Computed values

r2SCAN+U run on La1 O12 Ti4 Zn3 in #204 finished: EFG V_zz (La) = 0.00 ×10²¹ V/m², EFG V_zz (Zn) = 15.3 ×10²¹ V/m², asymmetry parameter of the electric field gradient at Zn = 0.10, unsigned quadrupole coupling constant (QCC) of Zn = 45.1 MHz, maximum zinc nuclear quadrupole resonance (NQR) frequency = 13.5 MHz, EFG V_zz (Ti) = -1.99 ×10²¹ V/m²
r2SCAN+U+rVV10 run on CsAgMnCl4 in P21/m finished: CBM effective mass = 0.48 mₑ
r2SCAN run on SrGaO(BO3) in Pccn finished: distance between the nearest boron and oxygen atoms = 1.36 Å, distance between the nearest gallium and oxygen atoms = 1.83 Å, distance between the nearest strontium and oxygen atoms = 2.49 Å
WC run on Ba2 Cr1 Nb1 O6 in #225 (remark: not the ground state) finished: net magnetization = 0.30 Bohr magnetons per atom
r2SCAN with HSE06 band edges run on Ba2LaTaO6 in C2/m, Ta vacancy (remark: further charges may be stable) finished: (+3/+2) level relative to the valence band maximum = 0.81 eV, (+3/+2) level's depth below the conduction band minimum = 4.29 eV, (+2/-1) level relative to the valence band maximum = 1.90 eV, (+2/-1) level's depth below the conduction band minimum = 3.20 eV, (-1/-3) level relative to the valence band maximum = 2.06 eV, (-1/-3) level's depth below the conduction band minimum = 3.03 eV
r2SCAN+rVV10 run on Mg1 Se4 Sn1 Tl2 in #121 finished: distance to the convex hull = 0.0 meV per atom, cohesive energy per atom = 3.33 eV per atom, calculated density = 6.54 g/cc, spin-orbit-corrected formation energy per atom = -0.696 eV per atom
LAK run on Mo3 Nb1 W1 in #160 finished: E_form = -0.06 eV per atom
SevenNet-0 (machine-learned potential) run on Rb4CdP2 in R-3m finished: K_0 = 13 GPa
r2SCAN run on C1 Si1 V1 Zr1 in #164 finished: 300 K lattice-scattering resistivity in the basal plane = 28.42 μΩ·cm, phonon-limited resistivity along the c axis at 300 K = 46.97 μΩ·cm, λ = 0.406, electron MFP at 300 K = 5.789 nm
r2SCAN+U run on Ca3 O20 V17 in #12, (001) surface, on: cation finished: adsorption energy for CO bound to a cationic metal or metalloid centre = -1.38 eV, adsorption energy for H2O bound to a cationic metal or metalloid centre = -0.71 eV, cation-site adsorption energy of CO relative to that of H2O = -0.67 eV
HSE06 run on ordered Mg0.6Zn0.4O in #12, (010)-plane biaxial strain: +0.75% finished: cell volume per atom = 9.6 Å³/atom
r2SCAN+rVV10 run on Bi1 La3 Te6 in #36 finished: calculated band gap = 0.81 eV
r2SCAN run on Al7 Ca2 in #166 finished: calculated density = 2.46 g/cc, decomposition energy (negative if stable) = 23 meV per atom, cohesive energy per atom = 3.48 eV per atom, density of states at the Fermi level = 0.40 per eV per atom
r2SCAN+rVV10 run on Ag1 Ba1 Ce1 S1 Se2 in #63 finished: average net Bader charge per Ag atom = 0.18 e, average net Bader charge per Ba atom = 1.48 e, average net Bader charge per Ce atom = 1.80 e, average net Bader charge per Se atom = -1.15 e, average net Bader charge per S atom = -1.16 e
r2SCAN run on ordered SrIn0.5Ga0.5 in #11 finished: elastic stiffness C46 = -1.2 GPa
r2SCAN+U run on Cs2InCrF6 in Fm-3m finished: mean atomic spin moment of chromium including its induced spin density = 3 μB
SevenNet-0 (machine-learned potential) run on Hf3 Pb1 in #63 (remark: doubtful) finished: E_form = -0.02 eV per atom
r2SCAN run on YbClF in P4/nmm finished: modulus of rigidity = 32.2 GPa, elastic modulus = 82.6 GPa, ν = 0.28, calculated density = 7.34 g/cc, bulk modulus −V(∂P/∂V) = 62.5 GPa, universal anisotropy = 0.36
r2SCAN run on palmierite-type Sr3V2O8, (11-20) surface finished: specific surface energy = 0.79 J m⁻²
r2SCAN run on B4 Y1 in #127 finished: one-dimensional rms displacement of Y atoms at 298 K = 0.062 Å, one-dimensional rms displacement of B atoms at 298 K = 0.062 Å
HSE06 run on Ca1 Eu1 N4 Ti2 in #25 finished: calculated E_g^dir = 0.08 eV
SOGGA run on Al3 Cu1 Ni2 in #65 (remark: doubtful: it includes the strain energy of another functional's geometry) finished: E_form = -0.54 eV per atom
r2SCAN+U run on Np1 O3 Zr1 in #26 finished: E_form = -3.37 eV per atom
r2SCAN run on antiperovskite Li3OCl, (100) surface finished: specific surface energy = 0.52 J m⁻²
r2SCAN+rVV10 run on Ag(111) on BaO-ended BaTiO3(001) (cubic perovskite structure) (remark: this method failed a lab check: a work of adhesion's change between two substrates) finished: separation work = 0.60 J m⁻², work of adhesion W_ad (at most 2γ_metal) = 0.60 J m⁻², contact angle = 121 deg
HSE06 run on beta-RbCrCl3, (110) surface, 12.0 Å thick layer (remark: not the ground state) finished: largest single-site spin moment (m_max) = 3.607 μB
r2SCAN+rVV10 run on Sc5 Te1 in #123 finished: K_0 = 65 GPa
r2SCAN run on F6 Pu1 Tl2 in #136 finished: local magnetic moment on Pu = 3.51 μB
r2SCAN run on Al1 As1 In5 P5 in #156 finished: unit cell dimension a = 4.147 Å, lattice parameter c = 20.36 Å, calculated density = 4.550 g/cc, avg. NN distance r_NN = 2.515 Å
r2SCAN run on Ag3 Pt1 Sn4 Sr2 in #115 finished: optical absorption per unit volume of a small spherical particle in water between 400 and 700 nm = 26 μm²/μm³, optical absorption per unit volume of a small spherical particle in water between 700 and 1350 nm = 5.3 μm²/μm³
r2SCAN+rVV10 run on C16H13ClN2O3 in #9 finished: m_h* along b = 3.4 mₑ, m_h at 13° to the (100) plane normal = 14 mₑ
r2SCAN + SOC run on S4 Se2 W3 in #156, mobile electrons (remark: The undoped crystal's own electrons and holes change the coefficient by 10 μV/K or more up to 10¹⁸ per cm³ at 900 K, and the second set's often at heavier doping and lower temperature too. Those values hang on the gap, and on giving electrons and holes the same relaxation time. r2SCAN usually makes a gap too narrow. HSE06 gives these bands a gap of 1.06 eV) finished: S (300 K, doping 1e+18 cm⁻³) = -526 μV/K, S (300 K, doping 1e+19 cm⁻³) = -329 μV/K, S (300 K, doping 1e+20 cm⁻³) = -139 μV/K, S (300 K, doping 1e+21 cm⁻³) = -52 μV/K